DFT results

| compound | space group | theory | unit cell volume [Å³] | number of atoms in the cell |
|---|---|---|---|---|
| Cs3Bi2I6Cl3 | P-3m1 | r2SCAN | 609.6 | 14 |